Simulation summary

compound; space group; system; functional; remark; result; measured
Cs2KAl3F12; R-3m; conduction-band electrons; r2SCAN with spin–orbit coupling; -; "highest power factor over relaxation time (300 K) 3.0 ×10¹⁰ W/(m K² s); highest power factor over relaxation time (600 K) 8.2 ×10¹⁰ W/(m K² s); highest power factor over relaxation time (900 K) 15 ×10¹⁰ W/(m K² s)"; -
MgMo3S4; P-1; Mo monovacancy, site 2i at 0.46 0.1 0.77, in the growth that favours it most; r2SCAN with HSE06 band edges; further charges may be stable; formation energy with Fermi level in mid gap 2.02 eV; -
Ba2RhCuGa6; R-3m; -; r²SCAN; -; "interband ε2 (0.5 eV) 58; interband ε2 (0.75 eV) 57; interband ε2 (1 eV) 30; interband ε2 (1.25 eV) 26; interband ε2 (1.5 eV) 25; interband ε2 (2 eV) 25"; -
Sr3Fe2O5Br2; I4/mmm; -; r2SCAN+U+rVV10; -; "exfoliation energy 20.1 meV/Å²; exfoliation energy 26 meV/atom; layer ionisation energy 6.43 eV; layer electron affinity 3.79 eV"; -
Zr5AgGe3; P6_3/mcm; -; r²SCAN; -; "interband ε2 (0.5 eV) 70; interband ε2 (0.75 eV) 36; interband ε2 (1 eV) 33; interband ε2 (1.25 eV) 26; interband ε2 (1.5 eV) 24; interband ε2 (2 eV) 20"; -
HfPtSi; F-43m; at 2.5 GPa; RS-DDH; -; theoretical smallest direct gap 2.526 eV; -
Ca2LaRuO6; P-1; -; WC; "not the ground state; doubtful: it includes the strain energy of another functional's geometry"; energy of formation -2.49 eV per atom; -
PdGeS3; C2/m; -; r2SCAN+rVV10; -; "bulk over shear modulus 2.00; longitudinal sound speed 3.35 km/s; transverse sound speed 1.84 km/s; mean sound speed 2.05 km/s; Debye temperature 219 K; minimum lattice thermal conductivity 0.51 W/(m K)"; -
Be2Sn2PAs3; C2; +3% biaxial strain in the (001) plane, other dimensions held; DSH; -; theoretical band gap 1.42 eV; -
La6Pd2C; P2_1/c; -; r²SCAN; -; "shear modulus 9.8 GPa; Young's modulus 27.2 GPa; Poisson ratio 0.38; density 6.66 g/cm³; hydrostatic bulk modulus 38.3 GPa; universal anisotropy index 3.8"; -
TiNiIrZn; I-4m2; -; PBEsol with spin–orbit coupling; -; phonon energy below which half of the resistivity at 77 K lies 12 meV; -
delafossite InAgO2; -; +1.12% shear strain between [1-100] and [11-20]; r²SCAN; -; theoretical band gap 0.69 eV; unstrained InAgO2 (α, delafossite, R-3m): band gap 1.92 eV
Sn3STe3Se2; P1; -; rVV10; -; volume 29.1 Å³ per atom; -
AgRu(SO4)2; C2/m; -; r²SCAN; -; "shear modulus 27.1 GPa; Young's modulus 69.6 GPa; Poisson ratio 0.28; density 4.37 g/cm³; hydrostatic bulk modulus 40.0 GPa; universal anisotropy index 2.2"; -
InAlSe3; Cmc2_1; -; r2SCAN and r2SCAN+rVV10; signs depend on the cell's orientation; "electrons' part of the Pockels coefficient (r23) -1.36 pm/V; electrons' part of the Pockels coefficient (r33) -0.93 pm/V; electrons' part of the Pockels coefficient (r13) -0.48 pm/V; electrons' part of the Pockels coefficient (r42) -1.09 pm/V; electrons' part of the Pockels coefficient (r51) -0.48 pm/V"; -
RbPbTmCl6; P312; -; r2SCAN+rVV10 shifted to the HSE06 gap; -; "refractive index at 589 nm (across c) 1.79; refractive index at 589 nm (along c) 1.74"; -
Mn2Cu5Au5; C2/m; -; r²SCAN; -; states at Fermi level with spin-orbit coupling 0.32 per eV per atom; -
Ti3TaAl2; P-3m1; -; r²SCAN; -; "mean Bader basin volume (Ti) 12.3 Å³; mean Bader basin volume (Ta) 22.7 Å³; mean Bader basin volume (Al) 19.5 Å³"; -
Sc2MgRu; P4/mmm; -; r²SCAN; -; "colour CIELAB (L*) 77; colour CIELAB (a*) -2; colour CIELAB (b*) 8; colour CIELAB (C*) 8"; -
K2CaZrSe4; P2/m; at 600 K; r2SCAN+rVV10; -; "cubic forces at classical thermal displacements percent of harmonic 29; four phonon percent of heat carrying phonons scattering 17; tunnelling percent of conductivity 21"; -
KBi2SbO6; R3; -; r²SCAN; -; "field gradient Vzz (K) 2.84 ×10²¹ V/m²; field gradient's asymmetry (K) 0.00; quadrupole coupling size (K) 4.14 MHz; highest NQR line (K) 2.07 MHz; field gradient Vzz (Sb) 1.82 ×10²¹ V/m²; field gradient's asymmetry (Sb) 0.00"; -
digallium pentatelluride (Ga2Te5); I4/m; +2.25% uniaxial strain along [100], other dimensions held; GGA-PBEsol; -; lowest optical phonon at the zone centre (negative if imaginary) 59.01 cm⁻¹; -
3R-AgNiO2; R-3m; -; r²SCAN; -; energy of formation -0.80 eV per atom; -
SrAs2; P2_1/m; -; HSE; -; theoretical band gap 0.00 eV; -
LaPt2GaSi; P4/nmm; -; r²SCAN; -; resistivity times mean free path along worst axis 63.2 ×10⁻¹⁶ Ω m²; -
Sc3Mo; Pnma; -; r²SCAN; -; "permittivity at 633 nm (ε1) -0.52; permittivity at 633 nm (ε2) 29"; -
Fe2Ga; P-62m; -; r²SCAN; -; "electrons per atom (filled shells, Fe 3d) 6.7; band centre from the Fermi level (filled shells, Fe 3d) -2.69 eV; electrons per atom (filled shells, Ga 4s) 1.2; band centre from the Fermi level (filled shells, Ga 4s) -7.52 eV; electrons per atom (filled shells, Ga 4p) 2.7; band centre from the Fermi level (filled shells, Ga 4p) -4.11 eV"; -
YCo2Ge2; I4/mmm; -3% biaxial strain in the (001) plane; r²SCAN; without LO-TO splitting; top optical phonon 332 cm⁻¹; -
YPd15Sn4; P4/mmm; (001) surface plane; r²SCAN; -; surface energy 1.50 J/m²; -
Li2CdSiS2Se2; Cc; +1.5% biaxial strain in the (001) plane, other dimensions held; CHGNet 0.3.0 (machine-learned potential); -; "energy relative to the unstrained cell 1.932 meV/atom; mean in-plane stress, positive in tension 0.847 GPa"; -
chlorine azide (N3Cl); Cmc2_1; at 8 GPa; LDA; -; lowest optical phonon at the zone centre (negative if imaginary) 107.4 cm⁻¹; -
Na2Sn(BO3)2; R-3; -; r²SCAN; -; "elastic constant (C11) 229 GPa; elastic constant (C12) 52.6 GPa; elastic constant (C13) 46.6 GPa; elastic constant (C33) 130 GPa; elastic constant (C44) 29.0 GPa; elastic constant (C14) -13.8 GPa"; -